Computed values

crystal & space group & method & remark & result & experiment \\
\hline
Ba₆I₃PPt₂ & C2/m & r2SCAN+rVV10 & - & mean Bader atomic volume of barium 29.7 Å^3; mean Bader atomic volume of platinum 42.8 Å^3; mean Bader atomic volume of phosphorus 42.1 Å^3; mean Bader atomic volume of iodine 52.7 Å^3 & - \\
Ba₃GeS₅ & P-43m & r2SCAN meta-GGA & - & static k value 9.6 & - \\
trigermanium tetranitride (Ge₃N₄) & Cmcm & r2SCAN meta-GGA & - & mass density 7.01 g cm⁻³; E_compound − E_competing phases 583 meV atom⁻¹; atomisation energy per atom 3.98 eV per atom & Ge3N4 (hexagonal): density = 5.25 g/cm³ (powder, 298 K) \\
AuNb₂W & Cmmm & r2SCAN meta-GGA & - & reflectivity (450 nm) 56 %; reflectivity (550 nm) 61 %; reflectivity (633 nm) 62 %; reflectivity (650 nm) 63 % & - \\
BCdF₅ & C2/c & r2SCAN meta-GGA & - & formation enthalpy -2.80 eV per atom & - \\
F₃Sn & Fm-3m & r2SCAN meta-GGA & has imaginary modes & ε_∞ 2.42; ε_ionic 6.50; refractive index n 1.55; n_max − n_min 0.000; electronic zero-frequency reflectivity R(0) 0.047; high-frequency polarizability α_∞ 6.31 Å³ per formula unit & - \\
BiPt₄Sn₃Sr₂ & P-4m2 & r2SCAN meta-GGA & - & mass density 10.6 g cm⁻³ & - \\
beta-sodium tetrahydridoborate & P4₂/nmc & r2SCAN meta-GGA & - & modulus of elasticity in shear 12.2 GPa; Young's modulus 31.0 GPa; Poisson's ratio ν 0.27; mass density 1.17 g cm⁻³; bulk modulus (K) 22.1 GPa; elastic anisotropy index Aᵁ 0.52 & bulk modulus = 22.2 GPa (tetragonal); NaBH4 (Fm-3m): density = 1.074 g/cm³ (298 K) \\